Computed values

Cu4Ag4Ge (I4/mmm)
functional: LDA
remark: doubtful: it includes the strain energy of another functional's geometry
mixing energy relative to Cu8Ge and Ag8Ge in the I4/mmm structure: 104.3 meV per atom